CoNi5 in C2/m
functional: DFT (PBEsol)
conventional cell volume: 124.4 Å³
number of atoms in the cell: 12

monoclinic Ca1 Hf1 La2 O6 in P21/c, monoclinic
functional: DFT (r2SCAN)
volume of the unit cell (Z = 2): 289.0 Å³

orthorhombic Se1 Te2 Zn3 in Imm2, orthorhombic
functional: DFT (PBEsol)
conventional cell volume: 312.1 Å³
number of atoms in the cell: 12
volume per atom: 26.01 Å³

PbZnSe2 in R-3m
functional: PET-OMAD-S (machine-learned potential)
unit cell volume (hexagonal axes): 274.9 Å³
number of atoms in the cell: 12

Mg3ZnN2O in P4/mmm
functional: TM
volume of the unit cell (7 atoms): 77.37 Å³

delta-NaAsSe2
functional: optB86b-vdW
cell volume V (Z = 16): 1659 Å³
volume per atom: 25.92 Å³

tetragonal Al2 O6 Sr1 Zr1 in P4/mmm, tetragonal
functional: SevenNet-l3i5 (machine-learned potential)
cell volume V: 103.2 Å³
number of atoms in the cell: 10

trigonal Co1 Mo1 Nb1 in P3m1, trigonal
functional: DFT (r2SCAN)
unit-cell volume (3 atoms): 45.44 Å³

AlN in P-6m2
functional: DFT (r2SCAN)
unit-cell volume: 17.66 Å³
number of atoms in the cell: 2

orthorhombic Ag1 Ca2 N1 in Cmcm, orthorhombic
functional: DFT (PBEsol)
unit cell volume: 314.1 Å³
number of formula units Z: 4

TaNb3Co8Al4 in Pm-3m
functional: DFT (PBEsol)
volume of the conventional unit cell: 204.3 Å³
number of atoms in the cell: 16
volume per atom: 12.77 Å³

orthorhombic Cs1 Pd1 Te2 in Cmce, orthorhombic
functional: r²SCAN+rVV10
unit cell volume (Z = 16): 2324 Å³

cubic Au1 Os1 Sc2 in Fm-3m, cubic
functional: DFT (r2SCAN)
volume of the conventional unit cell (16 atoms): 282.9 Å³

hexagonal Fe12 O19 Sr1 in P63/mmc, hexagonal
functional: PBE+D3
remark: D3 may have made this false
volume of the conventional unit cell: 671.4 Å³
number of formula units Z: 2

orthorhombic La4 Pd3 Pt1 in Pmm2, orthorhombic
functional: hybrid DFT (HSE06)
volume of the unit cell: 205.6 Å³
number of atoms in the cell: 8

hexagonal Mg1 N1 Sc2 in P63/mmc, hexagonal
functional: DFT (PBEsol)
cell volume (Z = 2): 139.6 Å³

cubic Zn3 Zr1 in Pm-3m, cubic
functional: DFT (PBEsol)
unit cell volume (4 atoms): 64.16 Å³

tetragonal Ag1 Cu2 In1 in P4/mmm, tetragonal
functional: MACE-MPA-0 (machine-learned potential)
unit cell volume (Z = 1): 63.46 Å³

orthorhombic RuB2
functional: DFT (PBEsol)
volume of the unit cell: 53.07 Å³
number of atoms in the cell: 6

tetragonal Al1 Ba3 O5 in P4/mbm, tetragonal
functional: r²SCAN0
unit cell volume: 618.5 Å³
number of formula units Z: 4
volume per atom: 17.18 Å³

tetragonal Ba1 Ge1 Ru1 in P4/nmm, tetragonal
functional: r²SCAN+rVV10
unit cell volume: 151.5 Å³
number of formula units Z: 2

rock-salt SrS
functional: optB86b-vdW
cell volume V: 216.2 Å³
number of atoms in the cell: 8

rhombohedral Fe1 Mg1 O3 in R-3, rhombohedral
functional: MACE-MPA-0 (machine-learned potential)
cell volume (hexagonal axes, Z = 6): 317.6 Å³

rhombohedral Ag1 Sb1 Te2 in R-3m, rhombohedral
functional: PET-OMAD-S (machine-learned potential)
cell volume V (hexagonal axes, Z = 3): 323.7 Å³